Computed values

Calculations on Au2BiSb3 (R-3) with r2SCAN+rVV10 yield a field gradient Vzz (Bi) of -11.8 ×10²¹ V/m², a field gradient's asymmetry (Bi) of 0.00, a quadrupole coupling size (Bi) of 120 MHz, a highest NQR line (Bi) of 20.0 MHz, a field gradient Vzz (Sb) of -2.11 ×10²¹ V/m² and a field gradient's asymmetry (Sb) of 0.77.